compound	symmetry	theory	result
Mn$_3$Se$_4$O$_{12}$	P$\bar{1}$	r2SCAN+U+rVV10	electron mass 4° off the [1$\bar{1}$1] direction 2.6 m₀; electron mass 21° off the [10$\bar{1}$] direction 5.3 m₀; effective mass of electrons at an angle of 3° to the crystallographic b axis 20 m₀
LuGdBa$_3$S$_6$	R$\bar{3}$c	r2SCAN+rVV10	m$_n$* parallel to the (001) plane 6.5 m₀; m$_e$*[001] 0.36 m₀
AgTaWO6	R3	r2SCAN	m$_n$* parallel to the (001) plane 0.99 m₀; m$_e$*[001] 0.76 m₀
AuYSe$_2$	Ima2	r2SCAN	effective mass of electrons along the crystallographic a axis 0.18 m₀; effective mass of electrons along the crystallographic b axis 0.23 m₀; m$_e$*[001] 1.2 m₀
gallium monoxide	P4$_1$2$_1$2	r2SCAN	m$_n$* parallel to the (001) plane 0.80 m₀; m$_e$*[001] 1.1 m₀
HoNaP$_2$O$_7$	P2$_1$/c	r2SCAN	effective mass m$_n$* for electrons 9° away from the c axis 0.51 m₀; effective mass of electrons along the crystallographic b axis 0.53 m₀; electron effective mass m* along a direction tilted 9° from the reciprocal axis a* 0.57 m₀
KHICl	Pm	r2SCAN+rVV10	electron mass 4° off the [101] direction 0.35 m₀; effective mass of electrons along the crystallographic b axis 0.46 m₀; electron mass 22° off the [10$\bar{1}$] direction 0.55 m₀
Co$_3$TeO$_8$	P1	r2SCAN+U	conduction-band effective mass at 12° from the a axis 4.0 m₀; conduction-band effective mass 8° off the ac-plane normal 6.9 m₀; effective mass m$_n$* for electrons 14° away from the c axis 12 m₀
C$_5$H$_{12}$ClN	P2$_1$/c	r2SCAN+rVV10	effective mass of electrons along the crystallographic b axis 4.9 m₀; effective electron mass at 9° to the ab-plane normal 5.0 m₀; conduction-band effective mass at 9° from the a axis 32 m₀
C$_{17}$H$_{14}$FeO$_3$	P$\bar{1}$	r2SCAN+rVV10	conduction-band effective mass 5° off the ac-plane normal 7.5 m₀; effective electron mass at 12° to the ab-plane normal 18 m₀
Mg$_2$Rb$_2$HF$_5$	P4/mmm	r2SCAN	m$_n$* parallel to the (001) plane 0.85 m₀; m$_e$*[001] 1.5 m₀
C10H15NO2S	P21	r2SCAN+rVV10	effective mass of electrons along the crystallographic a axis 3.9 m₀; effective mass of electrons along the crystallographic b axis 6.7 m₀